Calculated properties

DFT (PBE) predicts that Heusler Ni2MnSb (Fm-3m) has a formation energy of -0.09 eV per atom.
DFT (PBEsol) predicts that hexagonal WC (P-6m2) has a lattice constant a of 2.898 Å, a lattice constant c of 2.827 Å, a density of 15.81 g/cm³, a mean distance to the nearest neighbour of 2.191 Å, a shortest distance from C to its first shell of neighbours of 2.191 Å and a longest distance from C to its first shell of neighbours of 2.191 Å. When it is measured, a = 2.9, c = 2.83 Å (hexagonal) and the density is 15.7 g/cm³ (pore-free).
r2SCAN+rVV10 predicts that Br1 Nb1 S1 (P2_1/m) has a calculated band gap of 0.00 eV.
DFT (PBEsol) gives ordered Sc0.5In0.5N (R-3m) (biaxially strained by +2.4% in the (10-10) plane) a bulk modulus of 166 GPa.